compound & space group & case & method & result \\
\hline
Ta$_{4}$C$_{2}$PS & P$\bar{6}$m2 & at the lattice parameters of V$_{4}$C$_{2}$PS & LDA & density of states within about 0.2 eV of the Fermi level 0.330 states/eV per atom \\
Sc5Mo2C7 & Cmmm & - & r2SCAN & resistivity times mean free path along worst axis 101 ×10⁻¹⁶ Ω m² \\